First-principles data

Q: What does a calculation of the electrons' pair interaction (RPA screening on LDA's bands) give for Ti4CN3 [R-3m, #166]?
A: The screened Coulomb repulsion μ is 0.23.